Compound  Space group  Case  Functional  Remark  Calculated largest energy gap near the Fermi level [eV]  Calculated gap between the highest occupied and lowest unoccupied levels [eV]  experiment
ordered In<sub>0.75</sub>Al<sub>0.25</sub>P<sub>0.75</sub>Sb<sub>0.25</sub>  Cm  -  DD-RSH-CAM  -  1.030  1.030  -
potassium yttrium telluride (KYTe<sub>2</sub>)  R-3m  I incorporated on the Te sublattice, 1 out of 14  DFT-LDA  -  1.303  0.000  -
BiFS  Pnma  -  optB86b-vdW  -  1.941  1.941  -
Mg<sub>2</sub>O<sub>4</sub>Si  Cmc2<sub>1</sub>  W incorporated on the Si sublattice, 1 out of 10  r²SCAN+D3(BJ)  doubtful: the run may have ended in a false, metastable or unconverged electronic or spin state  1.981  0.806  undoped Mg2O4Si (forsterite, Pnma): band gap 8.7 eV (300 K, normal-incidence specular reflectance)